DFT results

With hybrid DFT (HSE06), we obtain for AcFeSbO6 in P-31c a maximum absolute site-projected moment within Fe spheres of 3.37 Bohr magnetons and a maximum absolute site-projected moment within O spheres of 0.11 Bohr magnetons.
Calculations on epsilon-titanium(II) oxide with DFT-PBEsol yield a modulus of rigidity of 145 GPa and a Young's modulus E of 362 GPa.
Calculations on n-type carriers in Zn₃InGaO₆ in R3m with HSE06 + spin-orbit coupling yield a Seebeck coefficient (1e+18 cm⁻³ doping, 300 K) of -317 μV/K, a Seebeck coefficient (1e+19 cm⁻³ doping, 300 K) of -139 μV/K and a Seebeck coefficient (1e+20 cm⁻³ doping, 300 K) of -36 μV/K.
Calculations on silver(II) sulphate (AgSO₄) in Pnma with r2SCAN shifted to the HSE06 gap yield a real part of the refractive index for E ∥ a at 589 nm of 3.48, a n (E ∥ b, λ = 589 nm) of 4.96 and an index of refraction along c at a wavelength of 589 nm of 3.65.
Calculations on Cu4ZrTe4 in I-42m (at 300 K) with r2SCAN+rVV10 yield a frequency at 50% cumulative lattice thermal conductivity for 100 nm grains of 42 cm-1 and a frequency at 90% cumulative lattice thermal conductivity for 100 nm grains of 78 cm-1.
With strained cells' stresses (r2SCAN), we obtain for Tl2Cu2HfS4 in C2/m a longitudinal elastic constant c_l (input to AMSET) of 80 GPa.
Calculations on Sr₄Mn₃ReSi₄ in I4̄2m with r2SCAN+rVV10 yield a volume of 24.9 Å³/atom.
Calculations on Ba2Ag2CoO2Se2 in I4/mmm with DFT (r2SCAN) yield a zz component of the Co electric-field-gradient tensor in its principal axis system of -2.03 ×10²¹ V/m², a η of the EFG at Co of 0.16, a magnitude of the Co quadrupole coupling constant of 20.7 MHz, a highest-frequency Co NQR line of 4.41 MHz, a zz component of the O electric-field-gradient tensor in its principal axis system of 7.57 ×10²¹ V/m² and a η of the EFG at O of 0.36.
With WC, we obtain for KBeSb in P6₃/mmc a volume of 27.0 Å³/atom.
Calculations on MgYCu₂Si₂ in P3̄m1 with DFT-PBEsol yield a DOS near E_F (about ±0.2 eV) of 0.353 states/eV per atom, an arithmetic mean of the Voigt and Reuss shear moduli of 67.76 GPa, an E_VRH of 166.6 GPa, an elastic tensor component C11 of 234.3 GPa, an elastic tensor component C12 of 67.77 GPa and an elastic tensor component C13 of 56.45 GPa.
Calculations on free holes in Cd₃Zn₂TeSe₄ in Imm2 with HSE06 + spin-orbit coupling yield a Seebeck coefficient (1e+18 cm⁻³ doping, 900 K) of 605 μV/K, a Seebeck coefficient (1e+19 cm⁻³ doping, 900 K) of 408 μV/K, a Seebeck coefficient (1e+20 cm⁻³ doping, 900 K) of 211 μV/K and a Seebeck coefficient (1e+21 cm⁻³ doping, 900 K) of 47 μV/K.
Calculations on NbCoNi₆ in C2/m with r2SCAN + spin-orbit coupling yield a spin magnetisation of 0.50 T.